First-principles data

Within r²SCAN, Zr2RhAl3 (P63/mmc) is found to have a field gradient Vzz (Al) of -1.51 ×10²¹ V/m², a field gradient's asymmetry (Al) of 0.29, a quadrupole coupling size (Al) of 5.35 MHz and a highest NQR line (Al) of 1.58 MHz. AlGeTe (R-3m) was studied in r2SCAN+rVV10 shifted to the HSE06 gap, where its calculated onset above band gap equals 0.52 eV, its onset of direct absorption at 10 per μm equals 2.80 eV, its direct absorption at 589 nm equals 6.1 per μm and its efficiency of an ideal solar cell 0.5 μm thick by direct absorption equals 20.0 %. LuOCl (lutetium oxychloride) (R-3m) was studied in r2SCAN+rVV10, where its electrons per atom (filled shells, Lu 5d) equals 1.3, its band centre from the valence band top (filled shells, Lu 5d) equals -2.52 eV, its electrons per atom (filled shells, Lu 4f) equals 14, its band centre from the valence band top (filled shells, Lu 4f) equals -1.88 eV, its electrons per atom (filled shells, O 2p) equals 4.9 and its band centre from the valence band top (filled shells, O 2p) equals -2.10 eV. ZnSeO4 (zinc selenate) (I-4) was studied in r²SCAN, where its distance to the next valence band equals 0.09 eV.